r²SCAN predicts that BaAuSnGe2 (I4mm) has an electrons per atom (filled shells, Sn 5p) of 2.9, a band centre from the Fermi level (filled shells, Sn 5p) of -3.36 eV, an electrons per atom (filled shells, Ge 4s) of 1.7, a band centre from the Fermi level (filled shells, Ge 4s) of -8.27 eV, an electrons per atom (filled shells, Ge 4p) of 3.0 and a band centre from the Fermi level (filled shells, Ge 4p) of -3.14 eV.
r²SCAN gives Ca2LaS4Sc (P2/m, monoclinic) an electrons per atom (filled shells, La 5d) of 2.2, an electrons per atom (filled shells, La 4f) of 0.2, a band centre from the Fermi level (filled shells, La 4f) of -3.35 eV, an electrons per atom (filled shells, Sc 3d) of 1.8, a band centre from the Fermi level (filled shells, Sc 3d) of -3.05 eV and an electrons per atom (filled shells, S 3p) of 5.0.
r²SCAN predicts that Al8Au4BaSi (P4mm, tetragonal) has an electrons per atom (filled shells, Si 3p) of 3.4 and a band centre from the Fermi level (filled shells, Si 3p) of -3.01 eV.
r²SCAN+rVV10 gives Ag2Ba2Se2Te (C2/m, monoclinic) an electrons per atom (filled shells, Te 5p) of 5.2, a band centre from the valence band top (filled shells, Te 5p) of -1.49 eV, an electrons per atom (filled shells, Se 4p) of 5.3 and a band centre from the valence band top (filled shells, Se 4p) of -1.97 eV.
r²SCAN gives Ag8Ca19N7 (Fm-3m, cubic) an electrons per atom (filled shells, Ag 4d) of 9.9, a band centre from the Fermi level (filled shells, Ag 4d) of -4.67 eV, an electrons per atom (filled shells, N 2p) of 4.9 and a band centre from the Fermi level (filled shells, N 2p) of -2.19 eV.
r²SCAN predicts that AlGd3O (Pm-3m, cubic) has an electrons per atom (filled shells, O 2p) of 4.8 and a band centre from the Fermi level (filled shells, O 2p) of -6.33 eV.
r²SCAN gives BBrMg2N2 (C2/c, monoclinic) an electrons per atom (filled shells, B 2p) of 1.4, a band centre from the valence band top (filled shells, B 2p) of -3.05 eV, an electrons per atom (filled shells, N 2p) of 4.6, a band centre from the valence band top (filled shells, N 2p) of -2.22 eV, an electrons per atom (filled shells, Br 4p) of 5.7 and a band centre from the valence band top (filled shells, Br 4p) of -1.95 eV.
r²SCAN gives Mn3Si5Tb2 (P4/mnc, tetragonal) an electrons per atom (filled shells, Tb 5d) of 2.5, a band centre from the Fermi level (filled shells, Tb 5d) of -3.09 eV, an electrons per atom (filled shells, Mn 3d) of 5.9, a band centre from the Fermi level (filled shells, Mn 3d) of -2.39 eV, an electrons per atom (filled shells, Si 3p) of 2.9 and a band centre from the Fermi level (filled shells, Si 3p) of -3.91 eV.
r²SCAN+rVV10 predicts that La3Ge3Cl2 (C2/m) has an electrons per atom (filled shells, Ge 4p) of 2.7, a band centre from the Fermi level (filled shells, Ge 4p) of -2.70 eV, an electrons per atom (filled shells, Cl 3p) of 5.3 and a band centre from the Fermi level (filled shells, Cl 3p) of -5.89 eV.
r²SCAN+rVV10 gives C6H6CuN8O4 (P21/c, monoclinic) an electrons per atom (filled shells, N 2p) of 2.9, a band centre from the valence band top (filled shells, N 2p) of -4.94 eV, an electrons per atom (filled shells, H 1s) of 0.6 and a band centre from the valence band top (filled shells, H 1s) of -6.64 eV.
r²SCAN gives AlGeSrZn2 (Imm2, orthorhombic) an electrons per atom (filled shells, Zn 3d) of 10, a band centre from the Fermi level (filled shells, Zn 3d) of -7.73 eV, an electrons per atom (filled shells, Al 3p) of 2.8, a band centre from the Fermi level (filled shells, Al 3p) of -3.51 eV, an electrons per atom (filled shells, Ge 4s) of 1.5 and a band centre from the Fermi level (filled shells, Ge 4s) of -8.89 eV.
r²SCAN gives InIr2La3Mg3 (P-62m, hexagonal) an electrons per atom (filled shells, La 5d) of 2.4, a band centre from the Fermi level (filled shells, La 5d) of -2.19 eV, an electrons per atom (filled shells, La 4f) of 0.2, a band centre from the Fermi level (filled shells, La 4f) of -1.57 eV, an electrons per atom (filled shells, Ir 5d) of 8.2 and a band centre from the Fermi level (filled shells, Ir 5d) of -2.19 eV.